Simulation summary

rutile HfO2 in P4_2/mnm was studied in r2SCAN, where its conventional cell volume (6 atoms) equals 74.38 Å³. Within rev-vdW-DF2, Ca2N in R-3m is found to have a conventional cell volume (hexagonal axes) of 214.8 Å³ and a number of formula units Z of 3. Within r2SCAN, La3Rh7Cu2 in R-3m is found to have a conventional cell volume (hexagonal axes) of 634.3 Å³ and a number of formula units Z of 3. zinc-blende Si0.5Ge0.5 was studied in GFN1-xTB (tight binding), where its conventional cell volume (8 atoms) equals 185.2 Å³ and its volume per atom equals 23.15 Å³. Within AM05, GaN is found to have a conventional cell volume (4 atoms) of 45.37 Å³ and a volume per atom of 11.34 Å³. tetragonal Ge3Si5 in I-42m was studied in GFN1-xTB (tight binding), where its conventional cell volume equals 365.4 Å³, its number of formula units Z equals 2 and its volume per atom equals 22.83 Å³. Within HSE06, Ga3B2As5 in Imm2 is found to have a conventional cell volume of 374.5 Å³ and a number of atoms in the cell of 20. Within vdW-DF-cx, PdAu4 in Immm is found to have a conventional cell volume of 169.0 Å³ and a number of formula units Z of 2. Within r2SCAN, tetragonal ScNbP2 in P4/mmm is found to have a conventional cell volume (Z = 1) of 68.74 Å³. cubic ordered Zr0.5Ti0.5 in Pm-3m was studied in LDA, where its conventional cell volume (2 atoms) equals 37.07 Å³. Within r²SCAN+D3(BJ), Ti2SnS6 in P-31m is found to have a conventional cell volume of 184.9 Å³ and a number of formula units Z of 1. monoclinic Ga4SbAs3 in Pm was studied in r2SCAN, where its conventional cell volume equals 193.8 Å³ and its number of formula units Z equals 1. Within PBEsol, tetragonal Ti2InSb3 in P-4m2 is found to have a conventional cell volume (6 atoms) of 127.3 Å³ and a volume per atom of 21.22 Å³. Within PBEsol, cubic Au2Ge in Fd-3m is found to have a conventional cell volume (Z = 8) of 457.6 Å³. Within BLYP, orthorhombic KFeO2 in Pbca is found to have a conventional cell volume of 1062 Å³ and a number of atoms in the cell of 64. MnCoAs in F-43m was studied in r2SCAN, where its conventional cell volume equals 170.0 Å³, its number of atoms in the cell equals 12 and its volume per atom equals 14.17 Å³.